## CdAsP (space group Pna21)
HSE06 hybrid DFT results
calculated band gap: 1.97 eV

## CuHg2GaSe4 (space group I-42m)
r2SCAN+rVV10 results
reflectance (450 nm): 27 %
reflectance (550 nm): 32 %
reflectance (633 nm): 36 %
reflectance (650 nm): 36 %

## CdSn5O6 (space group Pm), sheet, 1 layer
r2SCAN+D3(BJ) results
cleavage energy: 0.56 J/m2

## Co2Ge3TaO12 (space group Cmm2)
r2SCAN+U results
shear modulus: 127 GPa
Young's modulus: 322 GPa

## Ra2LuReO6 (space group Fm-3m)
r2SCAN meta-GGA results
electrons per atom (filled shells, O 2p): 5.1
band centre from the Fermi level (filled shells, O 2p): -4.21 eV

## beta-Ga2O3 (space group C2/m), Al on Ga's site next to Al on Ga's site
r2SCAN meta-GGA results
binding energy (positive if they attract) (Al_Ga(0) + Al_Ga(0) → Al_Ga–Al_Ga(0)): 0.00 eV

## α-quartz SiO2 (space group P3221), Al on Si's site next to interstitial Cu
HSE06 hybrid DFT results
metastable transition level above valence band (0/-1): 7.31 eV
metastable transition level below conduction band (0/-1): 0.47 eV

## NiVF6 (space group R-3)
HSE06 hybrid DFT results
birefringence at 193 nm on HSE06's bands: 0.251
refractive index at 193 nm on HSE06's bands: 1.97

## IGZO (space group R3m), +1.5% shear strain between [0001] and [11-20]
HSE06 hybrid DFT results
calculated smallest direct gap: 2.953 eV
expt.: unstrained InGaZnO4 (R-3m): band gap = 3.5 eV (single crystal)

## ZrVO4 (space group P2/c)
r2SCAN+U results
electron density of states mass: 7.7 m_e
effective density of conduction states at 300 K: 5.4e+20 per cm³
distance to the next conduction band of its spin: 0.00 eV
hole mass: 4.4 m_e
hole density of states mass: 4.7 m_e
effective density of valence states at 300 K: 2.6e+20 per cm³

## AgBiSCl2 (space group Cmcm)
HSE06 hybrid DFT results
electronic permittivity: 5.88
refractive index: 2.42
birefringence: 0.267
reflectance below the gap: 0.173
electronic polarisability: 18.0 Å³ per formula unit

## V5MoAl2 (space group I4/mmm)
r2SCAN meta-GGA results
reflectance (450 nm): 55 %
reflectance (550 nm): 56 %
reflectance (633 nm): 64 %
reflectance (650 nm): 63 %

## Y(CO3)2 (space group I-42d)
r2SCAN meta-GGA results
states at the Fermi level: 0.67 per eV per atom

## Ir2AuZn3 (space group P4/mmm)
GGA-PBEsol results
calculated band gap: 0.00 eV

## Pd3Pt4Al2 (space group C2/m)
r2SCAN meta-GGA results
volume: 14.7 Å³/atom

## SmCu3Fe4O12 (space group Im-3)
r2SCAN+U results
mean on site force constant (Sm): 146 N/m
mean on site force constant (Cu): 358 N/m
mean on site force constant (Fe): 237 N/m
mean on site force constant (O): 204 N/m

## Cu2P7 (space group C2/m), point defect C_P, site 8j at 0.12 0.34 0.17
r2SCAN with HSE06 band edges results
transition level above valence band (0/-1): 0.04 eV
transition level below conduction band (0/-1): 1.24 eV

## tetragonal pentatungsten trisilicide
r2SCAN meta-GGA results
thermal expansion at 300 K (a): 4.4 ppm/K
thermal expansion at 300 K (b): 4.4 ppm/K
thermal expansion at 300 K (c): 11.2 ppm/K

## anti-NiAs-type niobium nitride, +3% uniaxial strain along [11-20]
HISS+SOC results
calculated band gap: 0.00 eV
expt.: unstrained NbN (phase not stated): band gap = 0 eV (a metal, no gap)

## Sr8AgGa2 (space group Cm)
r2SCAN meta-GGA results
resistivity times mean free path along worst axis: 72.4 ×10⁻¹⁶ Ω m²
spin polarisation of current: 43 %

## K2CeTeO6 (space group Fm-3m)
r2SCAN meta-GGA results
mean Bader basin volume (K): 17.2 Å³
mean Bader basin volume (Ce): 15.4 Å³
mean Bader basin volume (Te): 8.5 Å³
mean Bader basin volume (O): 14.3 Å³

## NaCdGaTe3 (space group Cm)
MACE-MPA-0 (machine-learned potential) results
volume: 36.2 Å³/atom

## CdZn3SeTe2S (space group Pm)
GGA-PBEsol results
hole mass (harmonic mean over directions): 0.176 m_e
shear modulus (Hill average): 22.81 GPa
Young's modulus (Hill average): 60.12 GPa
highest zone-centre vibration of the computed cell: 273.8 cm⁻¹
energy of mixing from CdZn3SeTe3 and CdZn3SeS3 in the Amm2 structure: 23.49 meV/atom
Poisson's ratio (Hill average): 0.318

## GaAlS3 (space group P31c)
r2SCAN+rVV10 results
barrier to sliding: 0.35 meV/Å²

## BaPdZn2 (space group R-3m), +2.4% biaxial strain in the (0001) plane
optB88-vdW results
lowest optical phonon at the zone centre (negative if imaginary): 51.57 cm⁻¹

## Zr2Ni2GaSb (space group I-42d), holes
HSE06 + SOC results
Seebeck coefficient at 900 K (doping 1e+18 per cm³): -183 μV/K
Seebeck coefficient at 900 K (doping 1e+19 per cm³): 239 μV/K
Seebeck coefficient at 900 K (doping 1e+20 per cm³): 380 μV/K
Seebeck coefficient at 900 K (doping 1e+21 per cm³): 193 μV/K

## TiW3P4 (space group Pm)
r2SCAN meta-GGA results
reflectance (450 nm): 45 %
reflectance (550 nm): 50 %
reflectance (633 nm): 54 %
reflectance (650 nm): 54 %

## Zn2Si2BiAs3 (space group C2)
AMSET without the carriers' screening of phonons (r2SCAN's bands fitted to HSE06's, with spin-orbit coupling) results
mobility of electrons at 300 K by AMSET: 3216 cm²/(V s)
peak power factor with electrons at 300 K by AMSET: 10.2 μW/(cm K²)
Seebeck coefficient with 10¹⁹ electrons per cm³ at 300 K by AMSET: -83 μV/K
peak figure of merit with electrons at 300 K for an assumed lattice: 0.26
mobility of electrons at 300 K by AMSET along the second-best axis: 3331 cm²/(V s)
rate at which polar phonons scatter electrons in the pure crystal at 300 K: 4.5 per ps

## BaGdCuSe3 (space group Cmcm)
r2SCAN+rVV10 and PBEsol results
strongest infrared line: 135 cm-1
strongest infrared line's intensity: 381 km/mol
total infrared intensity: 1140 km/mol
highest polar longitudinal frequency: 212 cm-1

## C18H14O (space group P21)
r2SCAN+rVV10 results
electron density of states mass: 4.6 m_e
effective density of conduction states at 300 K: 2.5e+20 per cm³
distance to the next conduction band: 0.00 eV
hole mass: 1.4 m_e
hole density of states mass: 3.4 m_e
effective density of valence states at 300 K: 1.6e+20 per cm³

## ordered Mg0.5Cd0.5S (space group P-4m2), -3.6% biaxial strain in the (001) plane, other dimensions held
TPSS results
calculated band gap: 2.42 eV

## CaBiMn2O6 (space group Pmn21)
HSE06 hybrid DFT results
calculated gap of one spin: 3.43 eV